DFT results

formula, space group, system, method, result
hexagonal Ti₂TaCu₆, #191, at 4.5 GPa, PBEsol+DMFT, highest long-lived on-site d-electron moment in the paramagnetic (PM) phase 0.153 μB; largest instantaneous d-shell magnetic moment 1.661 μB; QP mass enhancement 1.129
monoclinic NiSiSb, #14, -, r2SCAN, electric field gradient Vzz at Sb 9.94 ×10²¹ V/m²; asymmetry parameter η of the Sb EFG tensor 0.38; magnitude of e²qQ/h at the Sb site 131 MHz; highest pure quadrupole resonance frequency of antimony 38.1 MHz
triclinic C₁₁H₈BrNO₃, #2, -, r²SCAN+rVV10, number of 2p electrons per carbon atom in filled states 2.6; band center ε_2p − E_VBM of occupied C states -4.92 eV; number of 1s electrons per hydrogen atom in filled states 0.7; band center ε_1s − E_VBM of occupied H states -5.43 eV; number of 2p electrons per oxygen atom in filled states 4.5; band center ε_2p − E_VBM of occupied O states -3.66 eV
rhombohedral Al₄BAs₄Sb, #160, -, r2SCAN, frequency of the lowest Γ-point optical mode (negative values denote imaginary frequencies) 46.57 cm^-1
Fe3Al, Fm-3m, "(111) surface, ending in Fe over Al", r2SCAN, work function Φ 3.87 eV
orthorhombic Ca₂Pt₅Si₃, #72, -, r2SCAN, "ε″ (interband, 3 eV) 9.9; ε″ (interband, 5 eV) 6.2"
monoclinic aluminium selenide (Al₂Se₃), #14, -, r²SCAN+rVV10 shifted to the HSE06 gap, n(589 nm) nearly ⊥ ab 2.37; refractive index at 589 nm for light polarized along b 2.40; refractive index at 589 nm in a direction 9° from the a axis 2.42
film of monoclinic CaGa₄O₇(20-1) on orthorhombic GeSe(100), -, -, r²SCAN+rVV10, W_sep 0.65 J m⁻²; minimum atom–atom distance between film and substrate 1.84 Å; interface dipole Δ -0.15 eV
orthorhombic FrPH₂, #59, -, r²SCAN+rVV10, mean Bader atomic volume of francium 46.9 Å3; mean Bader atomic volume of phosphorus 35.0 Å3; mean Bader atomic volume of hydrogen 11.9 Å3
bixbyite dysprosia, -, interstitial cobalt atom, HSE06, zero-phonon transition energy for hole capture by the q = +1 defect 3.06 eV; lattice relaxation energy for hole capture by the +1 charge state 1.50 eV; photoluminescence peak energy for radiative recombination of a valence-band hole with the defect in charge state +1 1.56 eV; PL band width W(300 K) for hole capture by the +1 state 0.73 eV
monoclinic ZrTeS₂, #11, -, r²SCAN+rVV10, hole density-of-states effective mass 1.4 m0; effective valence band density of states (300 K) 4e+19 per cm³; energy separation ΔE to the next valence band 0.28 eV
cubic Au₄InSn₁₂, #204, -, r2SCAN, Au 5d contribution to N(EF) in states per eV per Au atom 0.037; In 5s contribution to N(EF) in states per eV per In atom 0.064; In 5p contribution to N(EF) in states per eV per In atom 0.14; Sn 5s contribution to N(EF) in states per eV per Sn atom 0.040; Sn 5p contribution to N(EF) in states per eV per Sn atom 0.51